Simulation summary

Crystal & Space group & Functional & Remark & Result \\
\hline
Mg2FeTa2O8 & C2/c & r²SCAN+U & - & cell volume V (52 atoms) 585.5 Å³ \\
CsCu2Br3 & Cmcm & DFT (PBE) & - & volume of the unit cell (24 atoms) 752.0 Å³; volume per atom 31.33 Å³ \\
stannite-type CZGS & - & DFT (r2SCAN) & - & cell volume V (16 atoms) 296.3 Å³ \\
Ba2LaTaO6 & P4/mmm, No. 123 & SevenNet-0 (machine-learned potential) & - & conventional cell volume 168.7 Å³; number of atoms in the cell 10 \\
SrLaSbS & R3m, No. 160 & DFT (r2SCAN) & - & cell volume V (hexagonal axes, Z = 3) 382.9 Å³ \\
Sn4Se7S & P3m1, No. 156 & PET-OMAD-S+D3(BJ) (machine-learned potential) & doubtful: it relaxed to a cell whose proportions differ from the given one's by over 8% & unit cell volume 277.1 Å³; number of formula units Z 1; volume per atom 23.10 Å³ \\
CdZn2S3 & Cc, No. 9 & DFT (r2SCAN) & - & unit-cell volume 511.8 Å³; number of formula units Z 4 \\
manganese thiophosphate (MnPS3) & C2/m, No. 12 & DFT (r2SCAN) & - & cell volume 429.8 Å³; number of atoms in the cell 20 \\
LiP2 & C2/m, No. 12 & DFT (r2SCAN) & - & unit cell volume (12 atoms) 228.0 Å³ \\
barium yttrium niobate (Ba2YNbO6) & Fm-3m, No. 225 & DFT (PBE) & - & volume of the conventional unit cell 616.0 Å³; number of atoms in the cell 40; volume per atom 15.40 Å³ \\
indium monobismuthide (InBi) & Pnnm, No. 58 & DFT (PBEsol) & - & volume of the unit cell (8 atoms) 282.5 Å³; volume per atom 35.31 Å³ \\
ScAlN2 & Pmc2_1, No. 26 & r²SCAN+rVV10 & - & volume of the unit cell 96.48 Å³; number of atoms in the cell 8; volume per atom 12.06 Å³ \\
HfTi2VSi4 & Pmmm, No. 47 & DFT (PBE) & - & volume of the conventional unit cell 119.7 Å³; number of formula units Z 1 \\
LaAuBi2 & P4/nmm, No. 129 & optB86b-vdW & - & cell volume V 221.0 Å³; number of atoms in the cell 8 \\
Ba2CdAsBi & Cmc2_1, No. 36 & DFT (r2SCAN) & - & unit cell volume 728.1 Å³; number of formula units Z 4 \\
Ti3Ir2NiSi3 & P-62m & DFT (PBEsol) & - & volume of the conventional unit cell 122.8 Å³; number of formula units Z 1; volume per atom 13.64 Å³ \\